Calculated properties

tetragonal ZnPd2Ta in P4/mmm, No. 123; DFT (r2SCAN); unit cell volume (4 atoms): 59.93 Å³
SbAs in R3m; SCAN; unit-cell volume (hexagonal axes): 152.0 Å³; number of formula units Z: 3
tetragonal MnCuAgSiTe4 in I-4, No. 82; DFT (PBEsol); unit cell volume: 443.5 Å³; number of formula units Z: 2
Fe in Fm-3m; DFT (PBEsol) (remark: doubtful); conventional cell volume: 39.40 Å³; number of atoms in the cell: 4
InNbWO6 in Imma; DFT (r2SCAN); cell volume: 560.5 Å³; number of atoms in the cell: 36
monoclinic NbLaSrBaO6 in Cm, No. 8; r2SCAN+D3(BJ)-ATM; unit cell volume: 311.4 Å³; number of atoms in the cell: 20
tetragonal GaNiSc2 in P4/mmm, No. 123; MACE-MPA-0 (machine-learned potential); volume of the unit cell: 69.59 Å³; number of atoms in the cell: 4; volume per atom: 17.40 Å³
cubic WS3 in Pm-3m, No. 221; PET-MAD-S 1.6 (machine-learned potential); volume of the unit cell: 101.4 Å³; number of atoms in the cell: 4; volume per atom: 25.34 Å³
HfNbGeC in P-3m1; DFT (r2SCAN); unit-cell volume (Z = 2): 120.6 Å³
antifluorite Na2Se in Fm-3m; DFT (r2SCAN); unit cell volume (12 atoms): 309.3 Å³
LiAgZn2F6 in C2/c; DFT (r2SCAN); unit cell volume: 581.6 Å³; number of atoms in the cell: 40
hexagonal Ti3N in P6_322, No. 182; DFT (r2SCAN); volume of the conventional unit cell (Z = 2): 110.2 Å³
Ga2Al2B3Sb7 in R3m; MACE-MPA-0 (machine-learned potential); volume of the conventional unit cell (hexagonal axes, Z = 3): 1031 Å³
trigonal W4Ti3Zr3S20 in P3, No. 143; r2SCAN+rVV10; unit cell volume: 619.2 Å³; number of formula units Z: 1
tetragonal Cu2Rb3F7 in I4/mmm, No. 139; r2SCAN+U; unit cell volume (Z = 2): 372.7 Å³
monoclinic Be4RbAs3 in C2/m, No. 12; PET-MAD-S 1.6 (machine-learned potential); unit-cell volume: 285.8 Å³; number of atoms in the cell: 16
monoclinic Ag2RbAs3Se6 in P2_1/c, No. 14; r2SCAN+rVV10; cell volume (48 atoms): 1294 Å³
Li3AsO4 in I-42m; DFT (PBEsol); cell volume V (Z = 2): 166.9 Å³; volume per atom: 10.43 Å³
tetragonal V2RbHSe2 in P4/mmm, No. 123; DFT (r2SCAN); conventional cell volume (6 atoms): 120.5 Å³
LiTaO3 in Cmcm; DFT (PBEsol); unit-cell volume (Z = 4): 278.6 Å³; volume per atom: 13.93 Å³
orthorhombic Ir2Te3 in Pbcn, No. 60; DFT (r2SCAN); unit cell volume (20 atoms): 450.0 Å³
tetragonal SnGeS2 in P4/mmm, No. 123; PET-OMAD-S (machine-learned potential); volume of the unit cell: 85.65 Å³; number of formula units Z: 1
hexagonal Al6CoGe2 in P-62m, No. 189; DFT (r2SCAN); cell volume V (9 atoms): 141.8 Å³; volume per atom: 15.75 Å³
rhombohedral NiCoSi4 in R-3m, No. 166; MACE-MPA-0 (machine-learned potential); conventional cell volume (hexagonal axes): 236.5 Å³; number of atoms in the cell: 18; volume per atom: 13.14 Å³